DFT results

[r2SCANh, of the electrons alone, at long wavelengths] trigonal barium tantalum niobium oxide BaTaNbO₆ (P3̄, trigonal): birefringence = 0.254, refraction index = 1.913